Compound & Space group & Functional & States at the Fermi level [per eV per atom] \\
\hline
Cu$_2$Si & C2/m, No. 12 & r²SCAN & 0.27 \\
ScRhPdSn & F$\bar{4}$3m, No. 216 & r²SCAN & 0.58 \\
SrCa$_2$Ga$_2$ & P4/mbm, No. 127 & r²SCAN & 0.60 \\
CuAg$_2$Zn$_8$ & C2/m, No. 12 & r²SCAN & 0.21 \\
BaCuZnGe$_2$ & I$\bar{4}$m2, No. 119 & r²SCAN & 0.31 \\
VCo$_2$Ni & R$\bar{3}$m, No. 166 & r²SCAN & 0.61 \\
Zr$_3$Cu$_4$Sn$_4$ & I$\bar{4}$2m, No. 121 & r²SCAN & 0.028 \\
Rh$_5$CuIn$_6$ & P2/m, No. 10 & r²SCAN & 0.40 \\
La$_4$IrS$_3$ & Cmmm, No. 65 & r2SCAN+rVV10 & 0.66 \\
Li3Mg4Cu & P4/mmm & r²SCAN & 0.36 \\
Ni$_2$ZnSi$_2$ & P$\bar{3}$m1, No. 164 & r²SCAN & 0.22 \\
Ti$_4$Mn$_3$Cu & Pmmm, No. 47 & r²SCAN & 1.00 \\
LaYInAl & F$\bar{4}$3m, No. 216 & r²SCAN & 0.40 \\
Ca$_3$Au$_7$Si$_2$ & P2/m, No. 10 & r²SCAN & 0.32 \\
Ba$_2$PtGa$_3$ & Fmmm, No. 69 & r²SCAN & 0.56 \\
Ba$_3$In$_2$Ga$_3$ & P6$_3$/mmc, No. 194 & r²SCAN & 0.40 \\
NbPd$_2$Se$_3$ & P2$_1$/m, No. 11 & r2SCAN+rVV10 & 0.56 \\
Ti$_4$FeCo & P4/mmm, No. 123 & r²SCAN & 0.94 \\
Zr$_2$TiV & Fm$\bar{3}$m, No. 225 & r²SCAN & 0.71 \\
BaFeSi$_3$ & I4mm, No. 107 & r²SCAN & 0.53 \\
WPt$_2$ & I4/mmm, No. 139 & r²SCAN & 0.61 \\
Mg4Pd2Pt & R-3m & r²SCAN & 0.37 \\
PdCu2Zn3 & P4/mmm & r²SCAN & 0.29 \\
Mg$_2$Ga$_5$ & I4/mmm, No. 139 & r²SCAN & 0.23 \\